r²SCAN gives triclinic K3CdF6 (P-1) a conventional cell volume of 178.3 Å³ and a number of atoms in the cell of 10. PBEsol gives Sc6Ru3Pd2 (Immm) a unit cell volume (Z = 2) of 386.5 Å³. HSE06 predicts that tetragonal CuAuAl2Se4 (I-4) has a volume of the conventional unit cell (Z = 2) of 368.6 Å³ and a volume per atom of 23.03 Å³. r²SCAN gives cubic La5Ir3In2 (I2_13) a cell volume V (40 atoms) of 1064 Å³. PBEsol gives orthorhombic zinc metasilicate (Cmcm) a conventional cell volume (Z = 4) of 168.3 Å³ and a volume per atom of 8.414 Å³. LDA gives hexagonal GeSi3 (P-6m2) a cell volume V of 160.4 Å³ and a number of formula units Z of 2. r²SCAN gives monoclinic Y2HfZrO7 (Cm) a cell volume (Z = 4) of 592.5 Å³ and a volume per atom of 13.47 Å³. MACE-MPA-0 (machine-learned potential) predicts that tetragonal SrMgOsO4 (I4mm) has a unit-cell volume (14 atoms) of 181.1 Å³ and a volume per atom of 12.93 Å³. PET-OMat-S (machine-learned potential) predicts that tetragonal MgNa2SiSe4 (I-42m) has a unit cell volume (Z = 2) of 451.7 Å³ and a volume per atom of 28.23 Å³. PBE gives trigonal MgCd3S2Se2 (P3m1) a unit cell volume of 218.0 Å³ and a number of atoms in the cell of 8. PBEsol gives Zn3SeTe2 (P-3m1) a unit-cell volume of 127.3 Å³ and a number of atoms in the cell of 6. PET-MAD-S 1.6 (machine-learned potential) gives AuAg (R-3m) a unit cell volume (hexagonal axes, Z = 3) of 105.5 Å³.